crystal, symmetry, functional, result
CoPdTeO6, P-31c, r2SCAN+U, vib. entropy (50 K) 7.2 J/(mol K); vib. entropy (100 K) 31.5 J/(mol K); vib. entropy (200 K) 92.7 J/(mol K); vib. entropy (298 K) 149.4 J/(mol K); vib. entropy (600 K) 280.8 J/(mol K); vib. entropy (1000 K) 388.8 J/(mol K)
tetragonal CaPdPtIn2, "P4/nmm, tetragonal", r2SCAN meta-GGA, energy above hull (E_hull) 67 meV/atom; cohesive energy per atom 4.06 eV per atom; electronic density of states at the Fermi level N(EF) 0.46 per eV per atom; unrenormalized Sommerfeld coefficient γ0 5.35 mJ/(mol K²); ρ 8.62 g cm⁻³; formation energy per atom including spin-orbit coupling -0.714 eV per atom